Simulation summary

- monoclinic Li₂ThGeSe₄ in P2/m: DFT (r2SCAN) ΔHf -1.30 eV atom⁻¹
- Sr2Ir2Cu in Immm: DFT (r2SCAN) ΔHf -0.28 eV atom⁻¹